Calculated properties

compound	symmetry	theory	energy above hull [meV/atom]	density [g/cm³]	formation energy with spin-orbit coupling [eV/atom]
BiCu3Cr4O12	#204	r2SCAN+U	1	6.81	-1.645